DFT results

Crystal	Symmetry	Functional	Remark	Result
cesium potassium rhenium bromide (CsKReBr6)	No. 216	PBEsol	not the ground state	unit cell volume (36 atoms) 1155 Å³; volume per atom 32.08 Å³
Ag2HgPbSTe3	No. 8	TM	-	unit cell volume (16 atoms) 488.1 Å³; volume per atom 30.51 Å³